First-principles data

| crystal | symmetry | functional | result | experimental value |
|---|---|---|---|---|
| orthorhombic Np | - | r2SCAN meta-GGA | energy above hull 0.0 meV/atom; cohesive energy 4.36 eV/atom; states at Fermi level 1.97 per eV per atom; unenhanced Sommerfeld coefficient 4.65 mJ/(mol K²); density 21.66 g/cm³ | cohesive energy 109 kcal/mol (enthalpy of atomisation at 298 K), Sommerfeld coefficient 14.2 mJ/(mol K²), density 20.5 g/cm³ (orthorhombic P, 298 K) |
| Cu-Ag compound Cu3Ag17 | P1, #1 | r2SCAN meta-GGA | energy above hull 54 meV/atom; cohesive energy 2.97 eV/atom; states at Fermi level 0.25 per eV per atom; unenhanced Sommerfeld coefficient 11.8 mJ/(mol K²); density 10.2 g/cm³ | - |
| Y-Sc-Mg compound YSc2Mg | I4/mmm, #139 | r2SCAN meta-GGA | energy above hull 58 meV/atom; cohesive energy 3.47 eV/atom; states at Fermi level 0.79 per eV per atom; unenhanced Sommerfeld coefficient 7.48 mJ/(mol K²); density 3.19 g/cm³ | - |
| Li3Pu3VS8 (lithium plutonium vanadium sulfide) | R-3m, #166 | r2SCAN meta-GGA | energy above hull 29 meV/atom; cohesive energy 4.58 eV/atom; states at Fermi level 0.49 per eV per atom; unenhanced Sommerfeld coefficient 17.2 mJ/(mol K²); density 5.49 g/cm³; formation energy with spin-orbit coupling -1.729 eV/atom | - |
| Ca-Cu-Sn compound Ca3Cu6Sn5 | Immm, #71 | r2SCAN meta-GGA | energy above hull 16 meV/atom; cohesive energy 3.61 eV/atom; states at Fermi level 0.36 per eV per atom; unenhanced Sommerfeld coefficient 11.9 mJ/(mol K²); density 6.54 g/cm³; formation energy with spin-orbit coupling -0.333 eV/atom | - |
| Sc3HgO (scandium mercury oxide) | Pm-3m, #221 | r2SCAN meta-GGA | energy above hull 0.0 meV/atom; cohesive energy 4.71 eV/atom; states at Fermi level 0.44 per eV per atom; unenhanced Sommerfeld coefficient 5.20 mJ/(mol K²); density 6.87 g/cm³; formation energy with spin-orbit coupling -1.664 eV/atom | - |
| Ca-Pt-Zn compound Ca4PtZn | C2/c, #15 | r2SCAN meta-GGA | energy above hull 56 meV/atom; cohesive energy 3.04 eV/atom; states at Fermi level 0.64 per eV per atom; unenhanced Sommerfeld coefficient 9.00 mJ/(mol K²); density 3.90 g/cm³; formation energy with spin-orbit coupling -0.442 eV/atom | - |
| Rh-Au-Bi compound RhAu2Bi8 | C2/m, #12 | r2SCAN+rVV10 | energy above hull 108 meV/atom; cohesive energy 3.03 eV/atom; states at Fermi level 0.47 per eV per atom; unenhanced Sommerfeld coefficient 12.1 mJ/(mol K²); density 11.41 g/cm³; formation energy with spin-orbit coupling 0.076 eV/atom | - |